First-principles data

We ran PBEsol+DMFT on chromium substituting for germanium (CrGe) (site 2 of 2) in α-germanium nitride (on 1 of 12 sublattice sites) and found that its highest long-lived on-site d-electron moment in the paramagnetic (PM) phase is 1.932 Bohr magnetons and its maximum instantaneous local moment of a d shell is 2.344 Bohr magnetons. When La2Co3Ge5 (lanthanum cobalt germanide) [No. 72] is calculated with DFT (r2SCAN), the average QTAIM atomic volume of La is 20.4 Å3, the average QTAIM atomic volume of Co is 14.3 Å3 and the average QTAIM atomic volume of Ge is 18.3 Å3. When intermetallic BaLaIn2Sn2 [No. 164] is calculated with DFT (r2SCAN), the shear elastic modulus is 27.8 GPa, the modulus of elasticity is 68.2 GPa, the Poisson's ratio is 0.23, the crystallographic density Dx is 6.21 g/cm^3, the modulus of hydrostatic compression is 40.3 GPa and the universal anisotropy factor AU is 1.4. When scheelite-type lead tungstate is calculated with r2SCAN+D4, the ΔEf is -2.12 eV atom⁻¹. When it is measured, the formation enthalpy is -1122 kJ/mol (298 K).